{"formula": "tetragonal Ti3RuAl2", "sg": "P4/mmm", "xc": "MACE-MPA-0 (machine-learned potential)", "lowest ω_opt(Γ) (< 0 if imaginary) [cm^-1]": 94.35}
{"formula": "orthorhombic LuAlO3", "sg": "Pnma", "xc": "DFT-r2SCAN", "E_hull [meV per atom]": 8, "cohesive energy (E_coh) [eV/atom]": 6.90, "density [g/cm3]": 8.37, "measured": "density 8.3 g/cm³ (perovskite, single crystal, Ce-activated)"}
{"formula": "tetragonal MgNi5Zn4", "sg": "P4/mmm", "xc": "DFT-r2SCAN", "real relative permittivity (n² − k²) at 633 nm": -8.1, "absorptive part ε2 of the complex permittivity for 633 nm light": 14}
{"formula": "orthorhombic Cr3Mn5", "sg": "Cmmm", "xc": "DFT-r2SCAN", "average interband contribution to Im(ε) in the 800–2500 nm range": 23}
{"formula": "orthorhombic SrYPd10", "sg": "Pmmm", "xc": "DFT-r2SCAN", "spectral reflectance R(λ) at 450 nm [%]": 54, "spectral reflectance R(λ) at 550 nm [%]": 61, "spectral reflectance R(λ) at 633 nm [%]": 63, "spectral reflectance R(λ) at 650 nm [%]": 63}
{"formula": "TeSe5", "sg": "C2", "xc": "r2SCAN+rVV10", "average partial charge on tellurium by Bader partitioning [e]": 0.37, "average partial charge on selenium by Bader partitioning [e]": -0.07}
{"formula": "orthorhombic Gd2Co2Al", "sg": "Immm", "xc": "DFT-PBEsol", "current-weighted electron mean free path at room temperature [nm]": 3.0, "current polarization (j_maj − j_min)/(j_maj + j_min) [%]": -8}
{"formula": "monoclinic AuF", "sg": "P2_1/m", "xc": "r2SCAN+rVV10", "second-order elastic constant C44 [GPa]": 73.5, "second-order elastic constant C55 [GPa]": 15.9, "second-order elastic constant C66 [GPa]": 18.5, "second-order elastic constant C15 [GPa]": -1.4, "second-order elastic constant C25 [GPa]": -17.5, "second-order elastic constant C35 [GPa]": -12.6}
{"formula": "orthorhombic La2Mg4FePt", "sg": "Amm2", "xc": "r2SCAN with spin–orbit coupling", "MAE per unit volume [MJ/m³]": 0.40, "magnetic anisotropy ΔE [meV per magnetic atom]": 0.47, "magnetic polarization J (spin only) [T]": 0.13}
{"formula": "triclinic CuC6O4N8H4", "sg": "P-1", "xc": "r2SCAN with spin–orbit coupling", "m_orb(Cu) for M ∥ [0.01 1 0.02] [μ_B]": 0.021, "m_orb(Cu) for M ∥ [−0.47 0.23 1] [μ_B]": 0.027}
{"formula": "orthorhombic Sc2Co3Ir3B4", "sg": "Cmmm", "xc": "DFT-r2SCAN", "average distance from Co to its 4 nearest neighbors [angstrom]": 2.112}
{"formula": "monoclinic Cs2CePa2Se6", "sg": "C2/m", "xc": "r2SCAN+rVV10", "cerium 5d density of states at the Fermi energy per eV per cerium atom": 0.18, "cerium 4f density of states at the Fermi energy per eV per cerium atom": 0.79, "protactinium 6d density of states at the Fermi energy per eV per protactinium atom": 0.40, "protactinium 5f density of states at the Fermi energy per eV per protactinium atom": 1.03, "selenium 4p density of states at the Fermi energy per eV per selenium atom": 0.028}
{"formula": "rhombohedral NaBi2US6", "sg": "R3", "xc": "r2SCAN+rVV10", "zz component of the Na electric-field-gradient tensor in its principal axis system [×10²¹ V/m²]": 0.31, "asymmetry parameter of the electric field gradient at Na": 0.00, "Na quadrupolar coupling constant CQ (absolute value) [MHz]": 0.782, "frequency of the uppermost Na NQR line [MHz]": 0.391}
{"formula": "orthorhombic La2PtAl", "sg": "Amm2", "xc": "DFT-r2SCAN", "spectral reflectance R(λ) at 450 nm [%]": 51, "spectral reflectance R(λ) at 550 nm [%]": 57, "spectral reflectance R(λ) at 633 nm [%]": 59, "spectral reflectance R(λ) at 650 nm [%]": 59}
{"formula": "orthorhombic Sc2VAsO8", "sg": "Amm2", "xc": "HSE06+BSE", "binding energy E_bind of the lowest momentum-direct exciton [eV]": 1.212, "lowest optically allowed excitonic transition energy [eV]": 3.674, "BSE refractive index at 589 nm": 2.084}
{"formula": "tetragonal Ti3Au", "sg": "P4/mmm", "case": "+2% equibiaxial strain in (001)", "xc": "LDA+SOC", "density of states within about 0.2 eV of the Fermi energy [states/eV per atom]": 1.008, "average electron speed at the Fermi level [10⁵ m/s]": 2.124}